At the r2SCAN and r2SCAN+rVV10 level, BaCdS2 (Pnma) shows a static dielectric constant of 30.
At the DFT (r2SCAN) level, WTeO6 (R-3) shows a static dielectric constant of 34.
At the DFT (PBEsol) level, Ag5Ba2S6Y (C2/m) (biaxial ε∥ = +1%, (010) plane) shows a static dielectric constant of 16.
According to DFT (PBEsol), Cd4PbSe3Te2 (Cm) has a static dielectric constant of 13.
At the DFT (PBEsol) level, gallium tantalate (Immm) shows a static dielectric constant of 43.
At the DFT (r2SCAN) level, SrMg2V2O8 (I41cd) shows a static dielectric constant of 12.
According to r2SCAN+U and HSE06, BaCr2O14P4 (P-1) has a static dielectric constant of 7.
At the DFT (PBEsol) level, ordered ZnS0.8Te0.2 (I-4) shows a static dielectric constant of 10.
At the DFT (PBEsol) level, BeZnSi2As4 (I-4) (remark: doubtful) shows a static dielectric constant of 13.
According to DFT (r2SCAN), pyrochlore cadmium pyroantimonate has a static dielectric constant of 13.
At the r2SCAN and HSE06 level, AgCu2F6 (P21/c) shows a static dielectric constant of 6.
At the DFT (r2SCAN) level, Zr7O11N2 (P1) shows a static dielectric constant of 31.